First-principles data

SrZn2As2 [P-3m1]
functional: r²SCAN
mean on site force constant (Sr): 76 N/m
mean on site force constant (Zn): 71 N/m
mean on site force constant (As): 122 N/m

BeZnGe2As4 [I-4]
functional: r²SCANh
computed least direct gap: 1.69 eV
computed band gap with spin-orbit coupling: 1.28 eV
density: 5.13 g/cm³
energy above competing phases: 9 meV/atom

GaLa3Ni3 [Cmcm]
functional: r²SCAN
field gradient Vzz (Ga): 4.87 ×10²¹ V/m²
field gradient's asymmetry (Ga): 0.70
quadrupole coupling size (Ga): 20.1 MHz
highest NQR line (Ga): 10.9 MHz

Ce3N2Sb2 [C2/m]
functional: r²SCAN
electrons per atom (filled shells, Sb 5p): 3.5
band centre from the valence band top (filled shells, Sb 5p): -1.80 eV
electrons per atom (filled shells, N 2p): 3.7
band centre from the valence band top (filled shells, N 2p): -2.97 eV

AuGa2Sr2 [C2/m]
functional: r²SCAN
elastic constant (C44): 26.4 GPa
elastic constant (C55): 18.4 GPa
elastic constant (C66): 20.4 GPa
elastic constant (C15): -12.1 GPa
elastic constant (C25): -1.9 GPa
elastic constant (C35): -3.4 GPa

HfTaNbIr [F-43m]
functional: SevenNet-l3i5 (machine-learned potential)
volume: 18 Å³ per atom

In2La [Imma]
functional: r²SCAN
vibrational free energy (50 K): 16 meV/atom
vibrational free energy (100 K): 8 meV/atom
vibrational free energy (200 K): -22 meV/atom
vibrational free energy (298 K): -65 meV/atom
vibrational free energy (600 K): -240 meV/atom
vibrational free energy (1000 K): -532 meV/atom

CdTe4Zn3 [Amm2]
functional: HISS+SOC
lowest optical phonon at the zone centre (negative if imaginary): 15.64 cm⁻¹

MnGa2Al6 [P-62m], +2% uniaxial strain along [0001]
functional: r²SCAN
volume: 16 Å³ per atom

C2CsMnO6 [P-1]
functional: r²SCAN+U
energy above hull: 0.0 meV/atom
density: 3.61 g/cm³

Ga6InSr12 [Im-3]
functional: r²SCAN
density: 3.72 g/cm³

MgPb3Se6Sn2 [P3m1], under +1.8% shear between [11-20] and [1-100]
functional: PBEsol
lowest optical phonon at the zone centre (negative if imaginary): 29.80 cm⁻¹